Simulation summary

According to SevenNet-0 (machine-learned potential), Be6P2BiAs (Fmm2) has a cell volume (40 atoms) of 601.9 Å³.
According to DFT (r2SCAN), BaNi2Zn9 (I41/amd) has a cell volume of 757.9 Å³ and a number of formula units Z of 4.
According to SCAN+rVV10, Sn3SiO8 (Cmmm, no. 65) has a cell volume (24 atoms) of 260.9 Å³.
According to DFT (r2SCAN), NiCrO4 (Cmcm) has a cell volume (24 atoms) of 271.7 Å³.
At the hybrid DFT (HSE06) level, hexagonal La2O3 (P-3m1) shows a cell volume (5 atoms) of 81.65 Å³.
At the DFT (LDA) level, Cs2Te (cesium telluride) (Pnma, no. 62) shows a cell volume (Z = 4) of 550.6 Å³.
At the DFT (r2SCAN) level, NaLi2S9 (sodium lithium sulfide) (Imm2, no. 44) shows a cell volume of 504.1 Å³ and a number of atoms in the cell of 24.
According to PET-OMat-S (machine-learned potential), the Sr-Rh-Ga compound SrRh2Ga2 (I4/mmm, no. 139) has a cell volume (10 atoms) of 198.5 Å³ and a volume per atom of 19.85 Å³.
At the PET-OMat-S (machine-learned potential) level, the Ni-Au-Ag-Sn compound Ni3Au2AgSn2 (Amm2, no. 38) shows a cell volume (Z = 2) of 260.8 Å³ and a volume per atom of 16.30 Å³.
At the EAM (force field) level, the Co-Fe-Al compound Co2FeAl (P4/mmm, no. 123) shows a cell volume (4 atoms) of 48.86 Å³ and a volume per atom of 12.22 Å³.
According to DFT (LDA), HfSiO4 (I41/amd) has a cell volume (24 atoms) of 252.0 Å³ and a volume per atom of 10.50 Å³.
At the DFT (PBEsol) level, SnCdLi2S3Se (Cm, no. 8) shows a cell volume (Z = 2) of 367.5 Å³.